{"formula": "Y4Au3Sn", "sg": "Pmm2", "xc": "r2SCAN meta-GGA", "PDOS(E_F) of yttrium 4d orbitals per eV per atom of Y": 0.85, "PDOS(E_F) of gold 5d orbitals per eV per atom of Au": 0.055, "PDOS(E_F) of tin 5s orbitals per eV per atom of Sn": 0.012, "PDOS(E_F) of tin 5p orbitals per eV per atom of Sn": 0.39}
{"formula": "PbSe", "sg": "I-43m", "xc": "GW (G0W0 from HSE06)", "theoretical band gap [eV]": 3.46, "lab value": "PbSe (rocksalt, Fm-3m): band gap = 0.26 eV (direct)"}